* Fe2Ni2In (R-3m): DFT-r2SCAN volume 13.0 Å^3/atom
* Ca2AsH (#129): DFT-HSE06 calculated band gap 1.48 eV
* Sr2GaSbP (#11): DFT-HSE06 calculated band gap 0.00 eV
* K3BS3 (P21/c): r2SCAN+rVV10 second-order elastic constant C44 7.0 GPa, second-order elastic constant C55 7.6 GPa, second-order elastic constant C66 15.7 GPa, second-order elastic constant C15 -5.4 GPa, second-order elastic constant C25 0.0 GPa, second-order elastic constant C35 -5.2 GPa
* Mn2FeAl3 (#123), neutral Fe vacancy, iron-rich environment: DFT-r2SCAN formation energy before relaxation 1.06 eV, variation of the total magnetic moment 3.9 μB
* monoclinic HfO2 (P21/c), N on O's site next to Y on Hf's site: PBE0 (remark: the host may rearrange around N_O–Y_Hf(+1)) association energy for N_O^{••} + Y_Hf′ → (N_O-Y_Hf)^{•} (energy cost of separating the pair) 0.56 eV
* Mg5PdIn2 (#139), -0.5% (001) biaxial strain: DFT-PBEsol calculated band gap 0.00 eV
* TiTa5C4 (#12): DFT-r2SCAN interband contribution to ε2 at 0.5 eV 38, interband contribution to ε2 at 0.75 eV 34, interband contribution to ε2 at 1 eV 28, interband contribution to ε2 at 1.25 eV 26, interband contribution to ε2 at 1.5 eV 27, interband contribution to ε2 at 2 eV 20
* Pd8Al2Sn (C2/m): DFT-r2SCAN density of states at the Fermi level with spin-orbit coupling 0.39 per eV per atom
* Ni3Sn4 (100) grown on NbRu (111): r2SCAN+rVV10 work of separation W_sep 4.14 J/m2, shortest distance across the interface 2.54 Å, Φ(film) − Φ(substrate) -0.04 eV
* AgSe2 (#205): r2SCAN+rVV10 bulk elastic modulus 63 GPa
* C8H10FN3O5 (#4): r2SCAN+rVV10 shifted to the HSE06 gap refractive index n (λ → ∞) 1.65, ion-clamped dielectric constant 2.71, index of refraction n for 589 nm light 1.67, static electronic birefringence 0.142, birefringence value (Δn) at λ = 589 nm 0.161, Vd 35